PET-OMat-S (machine-learned potential) gives monoclinic GaNaAs (space group C2/m, #12) a unit cell volume (12 atoms) of 288.4 Å³.

DFT-HSE06 predicts that InAlS3 (space group P61) has a unit cell volume of 720.9 Å³ and a number of atoms in the cell of 30.